Calculated properties

Formula; Space group; Functional; Result
La2AgAlB9; I4/mmm; r2SCAN; "shear modulus 100 GPa; modulus of elasticity in tension 242 GPa"
Ta-Co-Rh compound TaCo2Rh; P4/mmm; r2SCAN; "shear modulus 106 GPa; modulus of elasticity in tension 274 GPa; Poisson ratio 0.30; mass density 12.9 g/cm3; bulk modulus B 216 GPa; A^U 1.8"